* AlZnAu2Sc4 (R-3m): PBEsol unit-cell volume (hexagonal axes, Z = 3) 450.5 Å³
* ZnMgO2 (P3m1): vdW-DF-C09 unit-cell volume (12 atoms) 144.3 Å³